tantalum selenide TaSe2 [No. 12] by r2SCAN+D4 → cell volume (18 atoms) 403.7 Å³
Pd-Ag-Bi compound Pd2AgBi [No. 225] by DFT (r2SCAN) → cell volume (Z = 4) 290.9 Å³
platinum aluminum silicide Pt4AlSi [No. 11] by DFT (r2SCAN) → cell volume (12 atoms) 174.6 Å³, volume per atom 14.55 Å³
Ta-Co compound TaCo3 [No. 166] by EAM (force field) → cell volume (hexagonal axes) 441.3 Å³, number of formula units Z 9